SevenNet-l3i5+D3(BJ) (machine-learned potential) run on Hg3GeSe4 (C2) finished: volume of the unit cell (16 atoms) = 429.3 Å³
MACE-MPA-0 (machine-learned potential) run on ZrPd2NiSi4 (Pm) finished: volume of the unit cell (Z = 1) = 118.4 Å³
r2SCAN+U run on Ca2FeTeO6 (P-1) finished: unit cell volume = 121.0 Å³, number of atoms in the cell = 10
PBE run on rock-salt BaSe (Fm-3m) finished: volume of the conventional unit cell = 295.0 Å³, number of formula units Z = 4
r2SCAN run on TaVGe (P4/nmm) finished: unit cell volume (6 atoms) = 91.10 Å³
r2SCAN run on Ni14GaAl (P4/mmm) finished: unit cell volume = 172.8 Å³, number of formula units Z = 1, volume per atom = 10.80 Å³
PBE run on Cd5Ge3H (I4/mcm) finished: unit cell volume (Z = 4) = 741.8 Å³
r2SCAN run on Na2Er2O(BO3)2 (P21/c) finished: cell volume = 579.8 Å³, number of formula units Z = 4
r2SCAN run on AsP (Fm-3m) finished: volume of the conventional unit cell = 138.6 Å³, number of formula units Z = 4
PBE run on Mg2SiGeO6 (R3) finished: unit-cell volume (hexagonal axes) = 283.2 Å³, number of atoms in the cell = 30
r2SCAN run on PrNi4As2 (P42/mnm) finished: cell volume = 204.3 Å³, number of atoms in the cell = 14
PBEsol run on Ag3Cu5O4 (C2) finished: unit cell volume = 345.1 Å³, number of atoms in the cell = 24
r2SCAN+U run on Na2CeMnO4 (P2/m) finished: unit cell volume = 105.8 Å³, number of formula units Z = 1
WC run on AlPTe2Se2 (P1) (remark: doubtful: it relaxed to a cell whose proportions differ from the given one's by over 8%) finished: unit cell volume (6 atoms) = 172.7 Å³, volume per atom = 28.79 Å³
PET-MAD-S 1.6 (machine-learned potential) run on K2PdF3Cl (Amm2) finished: volume of the conventional unit cell = 276.2 Å³, number of atoms in the cell = 14
r2SCAN+rVV10 run on Li3Y4MgSn4Bi4 (P-42m) finished: cell volume V (16 atoms) = 406.9 Å³